Crystal & Space group & Functional & Result \\
\hline
cubic LaYPd4 & F-43m, No. 216 & r²SCAN & unit-cell volume (Z = 4) 464.9 Å³; volume per atom 19.37 Å³ \\
cubic CsBaIrH6 & F-43m, No. 216 & rev-vdW-DF2 & unit-cell volume 587.7 Å³; number of atoms in the cell 36 \\
monoclinic CdPb2I6 & C2/m, No. 12 & r²SCAN+rVV10 & unit-cell volume 730.5 Å³; number of formula units Z 2 \\
monoclinic GeNb2Te4 & P21/c, No. 14 & r²SCAN+rVV10 & unit-cell volume 372.0 Å³; number of atoms in the cell 14 \\
tetragonal BeGa2GeAs4 & I-42m, No. 121 & HSE & unit-cell volume (Z = 2) 340.8 Å³ \\
tetragonal NaBF4 & I41/amd, No. 141 & r²SCAN+rVV10 & unit-cell volume 264.5 Å³; number of formula units Z 4; volume per atom 11.02 Å³ \\
rhombohedral Sr4CaO5 & R-3m, No. 166 & r²SCAN & unit-cell volume (hexagonal axes) 493.8 Å³; number of formula units Z 3; volume per atom 16.46 Å³ \\
orthorhombic TiCo & Pnma, No. 62 & MACE-MPA-0 (machine-learned potential) & unit-cell volume (Z = 4) 106.7 Å³; volume per atom 13.34 Å³ \\
monoclinic LaGa2Al3 & C2/m, No. 12 & r²SCAN & unit-cell volume 481.4 Å³; number of formula units Z 4; volume per atom 20.06 Å³ \\
rhombohedral Nb3Sn2 & R-3m, No. 166 & r²SCAN & unit-cell volume (hexagonal axes) 641.1 Å³; number of formula units Z 6 \\
PbNiO3 & Pm-3m & AM05+U & unit-cell volume (Z = 1) 51.60 Å³ \\
nitratine (NaNO3) & R-3c & PET-MAD-S 1.6 (machine-learned potential) & unit-cell volume (hexagonal axes, 30 atoms) 365.1 Å³ \\
perovskite KZnF3 & Pm-3m & SCAN & unit-cell volume 65.45 Å³; number of atoms in the cell 5; volume per atom 13.09 Å³ \\
tetragonal Rh2Ni4In2BC & I4/mmm, No. 139 & SOGGA11 & unit-cell volume (Z = 2) 261.9 Å³ \\
orthorhombic Nb2VB4 & Immm, No. 71 & r²SCAN & unit-cell volume 138.6 Å³; number of formula units Z 2 \\
monoclinic C8H6CdClN3O3S & P21, No. 4 & r²SCAN+rVV10 & unit-cell volume (Z = 2) 519.3 Å³ \\
orthorhombic In3AsSe2Br2 & Imm2, No. 44 & r²SCAN+rVV10 & unit-cell volume 492.2 Å³; number of atoms in the cell 16; volume per atom 30.76 Å³ \\
orthorhombic W2CoPt & Pmm2, No. 25 & r²SCAN & unit-cell volume (Z = 1) 56.84 Å³ \\
tetragonal MgZrN2 & I41/amd, No. 141 & r²SCAN & unit-cell volume (Z = 4) 183.0 Å³ \\
tetragonal Fr2K2OBr2 & I4/mmm, No. 139 & optPBE-vdW & unit-cell volume 525.0 Å³; number of atoms in the cell 14; volume per atom 37.50 Å³ \\
cubic Ba2SrWO6 & Fm-3m, No. 225 & GGA-PBEsol & unit-cell volume 630.7 Å³; number of formula units Z 4 \\
trigonal SrCa2As2 & P-3m1, No. 164 & r²SCAN+D3(BJ)-ATM & unit-cell volume (Z = 1) 150.5 Å³ \\
Y2VIr3 & R-3m & HSE & unit-cell volume (hexagonal axes) 316.1 Å³; number of atoms in the cell 18 \\
monoclinic LaY5Ta2O14 & C2/m, No. 12 & MACE-MPA-0 (machine-learned potential) & unit-cell volume (Z = 2) 605.8 Å³ \\
orthorhombic Y3Ge2S & Immm, No. 71 & r²SCAN & unit-cell volume 288.4 Å³; number of formula units Z 2; volume per atom 24.03 Å³ \\
tetragonal Ba2ZnN2 & I4/mmm, No. 139 & r²SCAN & unit-cell volume 225.1 Å³; number of atoms in the cell 10 \\
tetragonal LaMnNiP2 & I-4m2, No. 119 & r²SCAN & unit-cell volume 172.1 Å³; number of atoms in the cell 10; volume per atom 17.21 Å³ \\
orthorhombic CdGePBi & I212121, No. 24 & r²SCAN & unit-cell volume (16 atoms) 446.5 Å³ \\
hexagonal ordered Zn0.75Mg0.25 & P63/mmc, No. 194 & r²SCAN+SOC & unit-cell volume (8 atoms) 124.7 Å³ \\
triclinic Li2Cu2Br5 & P-1, No. 2 & r²SCAN+rVV10 & unit-cell volume 218.9 Å³; number of formula units Z 1 \\
orthorhombic BeCd2SeTe2 & Imm2, No. 44 & GGA-PBEsol & unit-cell volume (12 atoms) 331.2 Å³ \\
monoclinic TiV2S7 & P21/m, No. 11 & r²SCAN+rVV10 & unit-cell volume 367.8 Å³; number of formula units Z 2 \\